Crystal	Symmetry	Method	Remark	Net moment per formula unit [μB]
KCuCrN2	P-4m2	DFT-PBE	another spin order may be lower	2.00
ZnAl10O16	Cm	DFT-r2SCAN	-	0.00
Li3TaO4	P2/c	r2SCAN+rVV10	-	0.00
rock-salt bismuth monoselenide	-	DFT-r2SCAN	-	0.00
Y2ZnN2S	R-3m	DFT-r2SCAN	-	0.00
Rb2SCl4	I4/mmm	r2SCAN+rVV10	-	0.00
PbMnCl6	Pmma	vdW-DF-cx	another spin order may be lower	3.89
aluminum oxide chloride	Pca21	r2SCAN+D4	-	0.00
Co5PtCu	I4mm	DFT-PBEsol	another spin order may be lower	8.45
Sr2Mg3Ga5	C222	DFT-r2SCAN	-	0.00
CsLa8AlTi3Ta8O40	P-1	DFT-r2SCAN	-	0.00
Gd2YTaO7	Cmcm	DFT-r2SCAN	-	0.00